First-principles data

Crystal & Space group & Method & Remark & Highest polar longitudinal optical phonon frequency [1/cm] & measured \\
\hline
Hg2CdS3 & Cc & r2SCAN and r2SCAN+rVV10 & - & 296 & - \\
UO$_2$(O$_2$)·4H$_2$O & C2/c & r2SCAN and r2SCAN+rVV10 & - & 3554 & - \\
V$_2$SiO$_5$ & Fddd & PBEsol+U & - & 1027 & - \\
CaLu$_2$O$_4$ & Cmcm & r²SCAN & - & 628 & - \\
IrSiS & P21/c & r²SCAN & - & 497 & - \\
3R-MoSeS & - & r2SCAN and r2SCAN+rVV10 & - & 443 & - \\
CdZnTe2 & P-4m2 & r2SCAN and r2SCAN+rVV10 & - & 191 & - \\
SrBiCuS3 & Cmcm & r²SCAN & - & 278 & - \\
pyrochlore Pr$_2$Sn$_2$O$_7$ & - & r²SCAN & - & 659 & - \\
Rb2BeF4 & Pnma & r²SCAN & - & 884 & - \\
RbMnF$_4$ & P2$_1$/c & r2SCAN+U and HSE06 & - & 703 & - \\
Th$_3$P$_4$ & I$\bar{4}$3d & r²SCAN & - & 292 & - \\
PdCrSnO$_6$ & P4$_2$nm & r2SCAN and PBEsol+U & - & 746 & - \\
Ca$_2$(CN$_2$)F$_2$ & P$\bar{3}$m1 & r²SCAN & - & 2217 & - \\
Mg$_{14}$ZnVO$_{16}$ & Pmmm & r2SCAN+U and HSE06 & - & 712 & - \\
Mg$_5$Te$_4$Se & P3m1 & r2SCAN and r2SCAN+rVV10 & - & 319 & - \\
Na$_5$CuO$_2$S & P4/mmm & r²SCAN & - & 719 & - \\
Ca10V6O25 & P-6 & r²SCAN & has imaginary modes & 934 & - \\
Sm$_2$Ti$_2$O$_5$S$_2$ & I4/mmm & r²SCAN & - & 1026 & - \\
CdSO4·H2O & P21/c & r²SCAN & - & 3343 & - \\
BaAg$_2$GeSeS$_3$ & P1 & r2SCAN and r2SCAN+rVV10 & - & 407 & - \\
CsDyCdTe$_3$ & Cmcm & r2SCAN and r2SCAN+rVV10 & - & 174 & - \\
Cu$_2$Mn(AsO$_4$)$_2$ & P$\bar{1}$ & r2SCAN+U and HSE06 & - & 912 & - \\
PdSeS & P212121 & r2SCAN and r2SCAN+rVV10 & - & 383 & - \\
Rb2ThF6 & P-62m & r²SCAN & - & 428 & - \\
Tl$_6$SeI$_4$ & P4/mnc & r2SCAN and r2SCAN+rVV10 & - & 141 & - \\
n = 2 Ruddlesden–Popper Ba$_3$Hf$_2$S$_7$ & - & r2SCAN and r2SCAN+rVV10 & - & 421 & - \\
Na2UTe2O10 & C2/m & r²SCAN & - & 896 & - \\
B1 PbS & - & r2SCAN and r2SCAN+rVV10 & - & 225 & zone-centre LO phonon 204.8 cm⁻¹ (300 K) \\
CuInCr4Se8 & F-43m & r2SCAN+U and HSE06 & - & 288 & - \\
K$_2$Se$_2$ & P$\bar{6}$2m & r2SCAN and r2SCAN+rVV10 & - & 177 & - \\
La$_4$CuO$_7$ & C2/m & r2SCAN and HSE06 & - & 605 & - \\